DFT results

With r²SCAN+rVV10, we obtain for lithium hexachloroindate in C2 a cell volume of 410.0 Å³ and a number of formula units Z of 2.